DFT results

compound  symmetry  method  remark  result
PbSr2Cs3Br9  P-3m1, No. 164  r²SCAN shifted to the HSE06 gap+SOC  -  refractive index extrapolated to infinite wavelength 1.77; ion-clamped dielectric constant 3.13; refractive index at 589 nm 1.82; birefringence Δn at long wavelengths 0.001; birefringence at 589 nm 0.001; Abbe no. 22
Rb2PrPuO6  Fm-3m  r²SCAN shifted to the HSE06 gap  4f levels left out  refractive index extrapolated to infinite wavelength 2.13; ion-clamped dielectric constant 4.52; refractive index at 589 nm 2.25; Abbe no. 11; photon energy at which the direct absorption coefficient reaches 1 μm⁻¹ 3.28 eV; calculated E_onset − Eg 0.02 eV
EuBiV2O8  I-4m2  r²SCAN shifted to the HSE06 gap  -  refractive index extrapolated to infinite wavelength 2.07; ion-clamped dielectric constant 4.30; refractive index at 589 nm 2.14; birefringence Δn at long wavelengths 0.221; birefringence at 589 nm 0.273; Abbe no. 15
HfCe3Rb3S8  R-3m, No. 166  r²SCAN+rVV10 shifted to the HSE06 gap  -  refractive index extrapolated to infinite wavelength 2.03; ion-clamped dielectric constant 4.10; refractive index at 589 nm 2.09; birefringence Δn at long wavelengths 0.133; birefringence at 589 nm 0.161; photon energy at which the direct absorption coefficient reaches 1 μm⁻¹ 2.77 eV
Fe3Ca2O8  P-1, No. 2  r²SCAN+U shifted to the HSE06 gap  -  refractive index extrapolated to infinite wavelength 2.34; ion-clamped dielectric constant 5.49; refractive index at 589 nm 2.59; birefringence Δn at long wavelengths 0.635; birefringence at 589 nm 0.895; photon energy at which the direct absorption coefficient reaches 1 μm⁻¹ 2.54 eV
ULi2NaCl6  R3, No. 146  r²SCAN+U shifted to the HSE06 gap  -  refractive index extrapolated to infinite wavelength 1.73; ion-clamped dielectric constant 3.00; refractive index at 589 nm 1.77; birefringence Δn at long wavelengths 0.009; birefringence at 589 nm 0.010; Abbe no. 26
IrCdCa2O6  R-3, No. 148  r²SCAN shifted to the HSE06 gap  -  refractive index extrapolated to infinite wavelength 2.44; ion-clamped dielectric constant 5.95; refractive index at 589 nm 3.02; birefringence Δn at long wavelengths 0.052; birefringence at 589 nm 0.294; photon energy at which the direct absorption coefficient reaches 1 μm⁻¹ 2.12 eV
TcCs2OF5  I4mm, No. 107  r²SCAN shifted to the HSE06 gap  -  refractive index extrapolated to infinite wavelength 1.59; ion-clamped dielectric constant 2.53; refractive index at 589 nm 1.65; birefringence Δn at long wavelengths 0.135; birefringence at 589 nm 0.077; photon energy at which the direct absorption coefficient reaches 1 μm⁻¹ 2.17 eV
PaFeAsO5  C2/c, No. 15  r²SCAN+U shifted to the HSE06 gap  -  refractive index extrapolated to infinite wavelength 2.05; ion-clamped dielectric constant 4.22; refractive index at 589 nm 2.13; birefringence Δn at long wavelengths 0.071; birefringence at 589 nm 0.086; Abbe no. 18
KSbPo2  C2/c, No. 15  r²SCAN shifted to the HSE06 gap+SOC  -  refractive index extrapolated to infinite wavelength 3.72; ion-clamped dielectric constant 13.9; refractive index at 589 nm 3.04; birefringence Δn at long wavelengths 1.451; birefringence at 589 nm 0.655; photon energy at which the direct absorption coefficient reaches 1 μm⁻¹ 0.75 eV
C6H8Li2O10S2  P-1, No. 2  r²SCAN+rVV10 shifted to the HSE06 gap  -  refractive index extrapolated to infinite wavelength 1.69; ion-clamped dielectric constant 2.85; refractive index at 589 nm 1.72; birefringence Δn at long wavelengths 0.258; birefringence at 589 nm 0.295; Abbe no. 29
Rb2ZnMnF6  Fm-3m  r²SCAN+U shifted to the HSE06 gap  -  refractive index extrapolated to infinite wavelength 1.52; ion-clamped dielectric constant 2.30; refractive index at 589 nm 1.53; Abbe no. 81; photon energy at which the direct absorption coefficient reaches 1 μm⁻¹ 6.21 eV; calculated E_onset − Eg 1.33 eV
AuAsF7  P2_1/c, No. 14  r²SCAN+rVV10 shifted to the HSE06 gap  -  refractive index extrapolated to infinite wavelength 1.64; ion-clamped dielectric constant 2.69; refractive index at 589 nm 1.75; birefringence Δn at long wavelengths 0.368; birefringence at 589 nm 0.607; photon energy at which the direct absorption coefficient reaches 1 μm⁻¹ 2.88 eV
ZnCaSrSbP  Cmc2_1, No. 36  r²SCAN+rVV10 shifted to the HSE06 gap  -  refractive index extrapolated to infinite wavelength 2.99; ion-clamped dielectric constant 8.92; refractive index at 589 nm 3.68; birefringence Δn at long wavelengths 0.217; birefringence at 589 nm 0.394; photon energy at which the direct absorption coefficient reaches 1 μm⁻¹ 1.92 eV
InGaTe3  Cc  r²SCAN+rVV10 shifted to the HSE06 gap  -  refractive index extrapolated to infinite wavelength 3.07; ion-clamped dielectric constant 9.45; refractive index at 589 nm 3.81; birefringence Δn at long wavelengths 0.125; birefringence at 589 nm 0.369; photon energy at which the direct absorption coefficient reaches 1 μm⁻¹ 1.63 eV
KLiTiN2  C2/m  r²SCAN shifted to the HSE06 gap  -  refractive index extrapolated to infinite wavelength 2.19; ion-clamped dielectric constant 4.81; refractive index at 589 nm 2.31; birefringence Δn at long wavelengths 0.209; birefringence at 589 nm 0.262; Abbe no. 13